Computed values

TiTa2Fe2GeC3 [P4/mmm] by DFT-r2SCAN => magnetic moment 0.00 μB per formula unit
Cu1 K1 Ni1 O2 [Cmcm] by DFT-r2SCAN (remark: another spin order may be lower) => magnetic moment 2.0 μB per formula unit
K1 N2 V1 [P4/nmm] by r²SCAN+rVV10 => magnetic moment 0.00 μB per formula unit
Zn2(NH2)F3 [P2221] by r²SCAN+rVV10 => magnetic moment 0.00 μB per formula unit
Co2 Ga1 Ir4 W1 [P4/mmm] by DFT-r2SCAN => magnetic moment 0.00 μB per formula unit
NaVSi2O6 [C2/c] by DFT-PBE (remark: in its own antiferromagnetic order) => magnetic moment 0.00 μB per formula unit
Cu3 Fe4 O12 Zn1 [Im3̄] by r²SCAN+U => magnetic moment 0.00 μB per formula unit
LiYIn2 [Fm-3m] by DFT-r2SCAN => magnetic moment 0.00 μB per formula unit